Calculations on SSe₂TeV₂ (P3m1) with TM (remark: another spin order may be lower) yield a magnetic moment per formula unit of 2.22 μB.

With r2SCAN, we obtain for CN₂Ta₂Ti (P6₃mc) a total spin moment of 0.00 μB per formula unit.

With PBEsol, we obtain for Fe5ZnO8 (F-43m) (remark: not the ground state) a magnetic moment of 8.00 μB/formula unit.

Calculations on O₈RuTaTi₂ (Pmmm) with r2SCAN (remark: another spin order may be lower) yield a magnetic moment of 1.11 μB per formula unit.